Computed values

r²SCAN+rVV10, from the optical spectrum gives Zr2CuSb3 (#11) a plasma energy of the free electrons of 2.24 eV.
r²SCAN, from the optical spectrum gives Sc5SiSe5 (#12) a plasma energy of the free electrons of 2.83 eV.
r²SCAN, from the optical spectrum predicts that Na2PtIn (#194) has a plasma energy of the free electrons of 5.82 eV.
r²SCAN+rVV10, from the optical spectrum predicts that NaSc2ZrO2N2 (#166) has a plasma energy of the free electrons of 3.70 eV.
r²SCAN, from the optical spectrum gives W4Co2C (Fd-3m) a plasma energy of the free electrons of 2.86 eV.
r²SCAN, from the optical spectrum predicts that Al2WN3 (#156) has a plasma energy of the free electrons of 1.83 eV.
r²SCAN+rVV10, from the optical spectrum predicts that Li7MgCu4Ge3Si (#160) has a plasma energy of the free electrons of 5.94 eV.
r²SCAN, from the optical spectrum gives BaSc4O6 (#63) a plasma energy of the free electrons of 2.71 eV.
r²SCAN, from the optical spectrum gives Ba2RhCd (#11) a plasma energy of the free electrons of 2.73 eV.
r²SCAN, from the optical spectrum gives Zn2GaAl3 (P-3m1) a plasma energy of the free electrons of 10.69 eV.